Computed values

DFT (r2SCAN) gives CeTh4O10 (R-3m) a mean atoms-in-molecules (AIM) basin volume for Ce of 15.3 Å3, a mean atoms-in-molecules (AIM) basin volume for Th of 17.1 Å3 and a mean atoms-in-molecules (AIM) basin volume for O of 13.3 Å3.
r2SCAN+U predicts that Cu₂TlRbO₂ (P4̄m2) has an average volume per atom of 20.4 A^3/atom.
DFT (r2SCAN) gives MnAgS₂ (P6₃/mmc) a crystallographic density Dx of 4.69 g/cm3.
DFT (r2SCAN) predicts that huntite-type ErAl₃B₄O₁₂ (remark: without LO-TO splitting) has a maximum zone-center phonon frequency (no LO-TO splitting) of 1347 cm^-1.
r2SCAN shifted to the HSE06 gap predicts that Cd₂Li₂CsF₇ (Imm2) has a threshold energy for direct absorption of 1 per micrometer of 6.98 eV, a computed excess of the optical onset over the energy gap of 1.37 eV, a threshold energy for direct absorption of 10 per micrometer of 7.51 eV, an optical absorption coefficient for vertical transitions at a wavelength of 589 nm of 0.00 per μm and an ideal solar cell efficiency η (thickness L = 0.5 μm, direct absorption) of 0.0 %.
DFT (r2SCAN) predicts that SrRh2Cu4 (I4/mmm) has a magnetic moment of 0.17 μ_B/atom.
DFT (r2SCAN) predicts that GaSr₅Ge₂ (I4/mcm) has a magnetic moment of 0.00 μ_B/atom.
rev-vdW-DF2 gives Ge3Te4 (R-3m) a ΔEf of -0.06 eV atom⁻¹.
DFT (r2SCAN) predicts that a (111) slab of spinel Ti₂LiO₄ has an E_surf of 1.20 J m⁻².
DFT (r2SCAN) predicts that Nb₂SnO₆ (R3m) has a powder SHG coefficient of 13.4 pm/V, a maximum SHG coefficient d for parallel pump and harmonic polarizations of 23.1 pm/V and a Miller δ of 0.148 pm/V.
DFT (r2SCAN) gives SnPdBaSi₂ (I4mm) a L* (CIELAB colour) of 77, a CIELAB a* of -2, a CIELAB b* of -2 and a chroma (C*ab) of 3.
r2SCAN shifted to the HSE06 gap gives IrMgSr₂O₆ (I4/m) an index of refraction at 589 nm for light polarized perpendicular to the c-axis of 3.08 and a c-axis refractive index at 589 nm of 3.48.
DFT (r2SCAN) predicts that Ca₄N₂ClF (R3̄m) has a mn* parallel to the (001) plane of 0.60 m_e and an effective electron mass in the c direction of 0.66 m_e.
r2SCAN+rVV10 predicts that CrCe₃Rb₃Se₈ (R3̄m) has a NN Cr–Se separation of 2.65 angstrom, a NN Ce–Se separation of 2.92 angstrom and a NN Rb–Se separation of 3.39 angstrom.
r2SCAN+U+rVV10 predicts that VTa₂O₇ (P2₁) has a crystallographic density Dx of 7.74 g/cm3 and an energy above the lowest-energy combination of other phases of 31 meV/atom.
DFT (r2SCAN) predicts that Al₂Ga₄Sr₃ (C2/m) has an unscreened Drude plasma frequency ħω_p of 2.80 eV, a smallest principal Drude plasma energy ħω_p of 2.04 eV, a lowest bulk plasmon energy of 12.11 eV, a solar absorptivity of the opaque material of 46 %, a T_lum (film thickness 10 nm) of 18 % and a spectral width of the hyperbolic regime of 0.00 eV.
r2SCAN+rVV10 predicts that Bi₃ZnBa₂ (Pmm2) has a bismuth 6p occupation number per atom of 4.1 and a centre of gravity of the occupied Bi 6p states with respect to the Fermi energy of -2.25 eV.
r2SCAN+rVV10 predicts that NpCu₂Rb₂Te₄ (C2/m) has an energy above the convex hull of 3 meV/atom, a crystal binding energy relative to isolated atoms of 3.67 eV atom⁻¹, a crystallographic density Dx of 6.20 g/cm3 and a spin-orbit-corrected formation energy per atom of -0.900 eV atom⁻¹.
DFT (r2SCAN) gives Bi₂Pd₈Se (C2/m) a mean imaginary part of the interband dielectric function from 800 to 2500 nm of 40.
DFT (r2SCAN) predicts that Sc3InSn2 (C2/c) has a mean imaginary part of the interband dielectric function from 800 to 2500 nm of 35.
PBEsol with spin–orbit coupling predicts that SnCdLi₂ (Fm3̄m) has a superconducting pairing gap of 0.29 meV, a relative spread of the superconducting gap of 49 %, a London penetration depth λL of 40 nm, a SC coherence length (ξ) of 430 nm, a Sommerfeld constant γ including the electron-phonon factor (1 + λ) of 4.4 mJ/(K² mol of formula units) and a total density of states at EF (spin up + spin down) of 0.28 per eV per atom.
hybrid DFT (HSE06) gives TlAlP₂ (I4̄2d) a ΔEf of -0.28 eV atom⁻¹.
r2SCAN with spin–orbit coupling predicts that p-type conduction in CaAs₂ (P2₁/m) (remark: The undoped crystal's own electrons and holes change the coefficient by 10 μV/K or more up to 10¹⁹ per cm³ at 300 K, up to 10¹⁹ at 600 K and up to 10²⁰ at 900 K, and the second set's often at heavier doping and lower temperature too. Those values, of which some even have their sign reversed, hang on the overlap, and on giving electrons and holes the same relaxation time. r2SCAN can close a real gap) has a peak thermoelectric power factor per relaxation time at 900 K for a thermopower magnitude of 100 μV/K or more of 34 ×10¹⁰ W/(m K² s).
r2SCAN and r2SCAN+rVV10 predicts that LaO₄N (Pcca) has a static relative permittivity of 10.6.
DFT (r2SCAN) gives Mg3AuAl3Ge2 (P-62m) a K0 of 83 GPa.
DFT (r2SCAN) predicts that Sr₆ScAlB₆O₁₈ (R3̄) (remark: without LO-TO splitting) has a maximum zone-center phonon frequency (no LO-TO splitting) of 1338 cm^-1.
r2SCAN+rVV10 gives NbK₃S₄ (I4̄3m) a computed electronic band gap of 2.47 eV.
r2SCAN+rVV10 gives a film of BaMoO₄(112) on LaNbO₄(010) a work per unit area to separate the interface into two free surfaces of 0.915 J m⁻², a shortest interatomic distance across the interface of 2.50 angstrom and an interface dipole of -0.300 eV.
DFT (r2SCAN) predicts that Pt₁₅Mg₄Y (P4/mmm) has a mean imaginary part of the interband dielectric function from 800 to 2500 nm of 36.
r2SCAN+rVV10 gives ThRa₃S₇ (Imm2) an average volume per atom of 29.8 A^3/atom.
r2SCAN with spin–orbit coupling gives p-type conduction in ordered BeTe₀.₅Se₀.₅ (P4̄m2) a Seebeck coefficient at 900 K and a carrier concentration of 1e+18 cm⁻³ of 602 μV K⁻¹, a Seebeck coefficient at 900 K and a carrier concentration of 1e+19 cm⁻³ of 407 μV K⁻¹, a Seebeck coefficient at 900 K and a carrier concentration of 1e+20 cm⁻³ of 231 μV K⁻¹ and a Seebeck coefficient at 900 K and a carrier concentration of 1e+21 cm⁻³ of 103 μV K⁻¹.
DFT (r2SCAN) predicts that Pt₃SrB (P4mm) has an average DOS within approximately ±0.4 eV of the Fermi level of 0.341 states/eV per atom.